formula, symmetry, functional, result
Ba2CaSnSe4, P2/m, r²SCAN+rVV10, avg. Bader charge (Ba) 1.41 e; avg. Bader charge (Ca) 1.52 e; avg. Bader charge (Sn) 0.95 e; avg. Bader charge (Se) -1.32 e
magnesium nitride Mg3N2, R-3c, DFT-r2SCAN, avg. Bader charge (Mg) 1.67 e; avg. Bader charge (N) -2.50 e
lead holmium indium bromide PbHoInBr6, P-31c, r²SCAN+rVV10, avg. Bader charge (Pb) 1.21 e; avg. Bader charge (Ho) 2.02 e; avg. Bader charge (In) 0.78 e; avg. Bader charge (Br) -0.67 e
C14H11BrO2S, P21, r²SCAN+rVV10, avg. Bader charge (C) 0.09 e; avg. Bader charge (H) 0.07 e; avg. Bader charge (O) -1.18 e; avg. Bader charge (S) 0.36 e; avg. Bader charge (Br) -0.05 e
rubidium cobalt arsenide RbCo2As2, I4/mmm, DFT-r2SCAN, avg. Bader charge (Rb) 0.76 e; avg. Bader charge (Co) 0.12 e; avg. Bader charge (As) -0.50 e
In2FeTeSe3, P1, r²SCAN+rVV10, avg. Bader charge (Fe) 0.90 e; avg. Bader charge (In) 1.03 e; avg. Bader charge (Te) -0.54 e; avg. Bader charge (Se) -0.80 e
strontium rhodium zinc germanide Sr2RhZn3Ge4, P-4m2, DFT-r2SCAN, avg. Bader charge (Sr) 1.38 e; avg. Bader charge (Rh) -0.72 e; avg. Bader charge (Zn) 0.03 e; avg. Bader charge (Ge) -0.53 e
VPd5Au4, P4/mmm, DFT-r2SCAN, avg. Bader charge (V) 1.11 e; avg. Bader charge (Pd) -0.15 e; avg. Bader charge (Au) -0.09 e
Mg17In12 intermetallic, I-43m, DFT-r2SCAN, avg. Bader charge (Mg) 1.23 e; avg. Bader charge (In) -1.74 e
BiBaSbO6, P-31c, DFT-r2SCAN, avg. Bader charge (Ba) 1.71 e; avg. Bader charge (Bi) 2.60 e; avg. Bader charge (Sb) 3.02 e; avg. Bader charge (O) -1.22 e
NiN2S2, C2/m, r²SCAN+rVV10, avg. Bader charge (Ni) 0.75 e; avg. Bader charge (N) -0.01 e; avg. Bader charge (S) -0.37 e
OsAgCl2F6, Cmmm, r²SCAN+rVV10, avg. Bader charge (Ag) 0.87 e; avg. Bader charge (Os) 2.75 e; avg. Bader charge (Cl) 0.03 e; avg. Bader charge (F) -0.61 e